Calculated properties

- Hf9Mo4P (space group P63/mmc): r2SCAN meta-GGA conventional cell volume (28 atoms) 551.6 Å³
- HfB2 (space group Cmmm): DFT (PBE) conventional cell volume 59.66 Å³, number of formula units Z 2
- CsNaH2O2 (space group Pm): DFT (PBEsol) volume of the conventional unit cell 107.9 Å³, number of atoms in the cell 6
- Ba2AgLiTe2F2 (space group P-4m2): PET-MAD-S 1.6 (machine-learned potential) unit-cell volume (8 atoms) 199.5 Å³
- Ti4CrFe2Co (space group R3m): SevenNet-0 (machine-learned potential) unit cell volume (hexagonal axes, Z = 3) 317.2 Å³, volume per atom 13.22 Å³
- MgHg3S2O2 (space group P3m1): MACE-MPA-0 (machine-learned potential) cell volume (8 atoms) 166.3 Å³
- ZrTiN2Br2 (space group Pmm2): DFT-LDA unit-cell volume 111.0 Å³, number of formula units Z 1
- RbTlTeO3 (space group Pmn21): r2SCAN meta-GGA unit cell volume 273.1 Å³, number of formula units Z 2
- Hf3TiCrN4 (space group Cm): r2SCAN meta-GGA volume of the conventional unit cell (18 atoms) 211.7 Å³
- Ag2ZnSiSe4 (space group I-4): PET-MAD-S 1.6 (machine-learned potential) unit cell volume (Z = 2) 385.8 Å³, volume per atom 24.11 Å³
- Sc3Ga2N5 (space group R-3m): PET-OMAD-S (machine-learned potential) cell volume (hexagonal axes) 313.3 Å³, number of formula units Z 3, volume per atom 10.44 Å³
- WSSe (space group R3m): DFT-LDA unit cell volume (hexagonal axes, 9 atoms) 163.5 Å³, volume per atom 18.17 Å³
- ScInS2 (space group P63/mmc): N12 unit-cell volume 171.7 Å³, number of formula units Z 2
- HgIn4P4Te (space group R3m): HSE06 hybrid DFT unit cell volume (hexagonal axes, Z = 3) 819.2 Å³
- TiAs (space group P4/nmm): PET-MAD-S 1.6 (machine-learned potential) (remark: doubtful) unit-cell volume 69.41 Å³, number of formula units Z 2
- Al3P2As (space group I-4m2): GFN1-xTB (tight binding) volume of the unit cell (12 atoms) 257.6 Å³